PrTe2Se (Cmcm) by r2SCAN+rVV10 -> hyperbolic spectral bandwidth Δ(ħω) 2.00 eV, mean imaginary part of the interband dielectric function from 800 to 2500 nm 9.5
Ta3Mo7 (C2/m) by r²SCAN -> resistivity × MFP, worst axis 9.31 ×10⁻¹⁶ Ω m²
IrLaSr (P21/m) by r²SCAN -> elastic stiffness C44 17.3 GPa, elastic stiffness C55 6.2 GPa, elastic stiffness C66 36.4 GPa, elastic stiffness C15 6.3 GPa, elastic stiffness C25 1.7 GPa, elastic stiffness C35 -4.4 GPa
Hg3Cs2I8 (Cm) by HSE06, corrected for spin-orbit coupling (remark: it relaxed far from the starting structure) -> heat of formation -0.8 eV/atom